Crystal; Space group; System; Theory; Result
Ta5GeB2 (001); #140; terminated by half a plane of Ge over 2 Ta; r2SCAN; average surface stress (fxx + fyy)/2 (positive in tension) 3.6 N/m
Sr4InO5; #79; -; r2SCAN; "elastic modulus c11 158 GPa; elastic modulus c12 58.7 GPa; elastic modulus c13 57.9 GPa; elastic modulus c33 148 GPa; elastic modulus c44 45.8 GPa; elastic modulus c66 43.6 GPa"